Calculated properties

Compound  Space group  Case  Theory  Mean distance to the nearest neighbour [Å]  Mean distance from the Rb site to its 6 nearest neighbours [Å]
hexagonal RbICl2 (rubidium dichloroiodate)  No. 194  in the unit cell of KICl2  HSE06  2.705  3.214